DFT results

polar orthorhombic hafnium oxide in Pca2_1, Sr-on-Hf substitution (SrHf)
functional: hybrid DFT (HSE06)
remark: the host may rearrange around Sr_Hf(+2); shallow levels aren't counted
maximum stable defect charge q: 2 e